Calculated properties

With PBEsol, harmonic, we obtain for Sr₃WO₆ (#14) a lowest Γ-point optical phonon frequency (PBEsol, negative if imaginary) of 67 1/cm, a highest zone-centre vibrational frequency in PBEsol neglecting LO–TO splitting of 784 1/cm, a lowest phonon frequency at cell-doubling q-points (PBEsol, negative if imaginary) of -12 1/cm and an upper edge of the PBEsol phonon spectrum of 785 1/cm.